IrSiS [P21] | r²SCAN (remark: signs depend on the cell's orientation) | d34 coefficient: -1.3 pC/N | d36 coefficient: 0.0 pC/N